| Formula | Symmetry | Functional | Principal plasma energy ratio ħω_p,mid/ħω_p,max | Flat-surface solar absorptance [%] | Visible light transmittance of a film 10 nm thick [%] | Quasi-static Q_LSPR (−ε1/ε2) at 1550 nm | Reflectance at 1550 nm [%] | Reflectance difference between polarizations at 1550 nm [points] |
|---|---|---|---|---|---|---|---|---|
| In2Sn3Bi2 | Pnnm | r2SCAN+rVV10 | 0.75 | 17 | 13 | 0.54 | 85 | 9 |